Computed values

| Crystal | Symmetry | Theory | Energy offset between the first and second valence bands [eV] |
|---|---|---|---|
| C28H26Cl6N4Pt | P-1 | r²SCAN+rVV10 | 0.07 |
| Cs2IF7 | C2/c | DFT-r2SCAN | 0.00 |